Calculated properties

| Compound | Space group | Theory | Result |
|---|---|---|---|
| Zr3Rh7Si4 | C2/m | r2SCAN meta-GGA | Bader partial charge averaged over Zr sites 1.76 e; Bader partial charge averaged over Rh sites -0.98 e; Bader partial charge averaged over Si sites 0.40 e |
| Rb(O2)2 | Cmce | r2SCAN meta-GGA | Bader partial charge averaged over Rb sites 0.91 e; Bader partial charge averaged over O sites -0.23 e |
| RhTeCl | C2/m | r2SCAN+rVV10 | Bader partial charge averaged over Rh sites 0.18 e; Bader partial charge averaged over Te sites 0.35 e; Bader partial charge averaged over Cl sites -0.53 e |
| Rb3MoN3 | Cmcm | r2SCAN meta-GGA | Bader partial charge averaged over Rb sites 0.78 e; Bader partial charge averaged over Mo sites 2.11 e; Bader partial charge averaged over N sites -1.49 e |
| Ca5Mg4In | P4/mmm | r2SCAN meta-GGA | Bader partial charge averaged over Ca sites 1.23 e; Bader partial charge averaged over Mg sites -1.12 e; Bader partial charge averaged over In sites -1.66 e |
| molybdenum dioxydibromide (MoO2Br2) | Cc | r2SCAN+rVV10 | Bader partial charge averaged over Mo sites 2.52 e; Bader partial charge averaged over O sites -0.93 e; Bader partial charge averaged over Br sites -0.33 e |
| Ag3FeV2O8 | C2/c | r2SCAN+U | Bader partial charge averaged over Ag sites 0.72 e; Bader partial charge averaged over Fe sites 2.00 e; Bader partial charge averaged over V sites 2.26 e; Bader partial charge averaged over O sites -1.09 e |
| orthorhombic silicon monophosphide | Cmc21 | r2SCAN+rVV10 | Bader partial charge averaged over Si sites 1.49 e; Bader partial charge averaged over P sites -1.49 e |
| Tl3HfF7 | R3m | r2SCAN meta-GGA | Bader partial charge averaged over Tl sites 0.88 e; Bader partial charge averaged over Hf sites 2.91 e; Bader partial charge averaged over F sites -0.79 e |
| CrMn6Ge6 | P6/mmm | r2SCAN meta-GGA | Bader partial charge averaged over Cr sites 0.85 e; Bader partial charge averaged over Mn sites 0.30 e; Bader partial charge averaged over Ge sites -0.44 e |
| CsHg2Cl5 | P21/m | r2SCAN+rVV10 | Bader partial charge averaged over Cs sites 0.88 e; Bader partial charge averaged over Hg sites 0.89 e; Bader partial charge averaged over Cl sites -0.53 e |
| C20H18I2N2O6Pd | P-1 | r2SCAN+rVV10 | Bader partial charge averaged over N sites -1.57 e; Bader partial charge averaged over H sites 0.14 e; Bader partial charge averaged over Pd sites 0.44 e; Bader partial charge averaged over C sites 0.40 e; Bader partial charge averaged over O sites -1.20 e; Bader partial charge averaged over I sites -0.31 e |